DFT results

| formula | symmetry | theory | volume [Å³/atom] |
|---|---|---|---|
| Y2AgAu3Ga4 | #115 | DFT (r2SCAN) | 20 |